Calculated properties

Calculations on Co1 Rh2 Zn1 in P4/mmm, tetragonal with r²SCAN yield a net moment of 3.85 μB per formula unit.
Calculations on Cd4Ta2O9 in P-3c1 with r²SCAN yield a magnetic moment of 0.00 μB/formula unit.